Compound & Symmetry & Method & Result \\
\hline
hexagonal Ta₂MoC₃ & P6₃/mmc & r2SCAN & unit-cell volume 129.7 Å³; number of atoms in the cell 12 \\
tetragonal MgCdZn₂Te₄ & I4̄2m & r2SCAN & unit-cell volume 505.3 Å³; number of formula units Z 2; volume per atom 31.58 Å³ \\
orthorhombic SrMnO₂Br & Cmcm & r2SCAN+U & unit-cell volume 392.6 Å³; number of atoms in the cell 20 \\
cubic B₄SbP₃ & P4̄3m & PBE+D4 & unit-cell volume 102.6 Å³; number of atoms in the cell 8 \\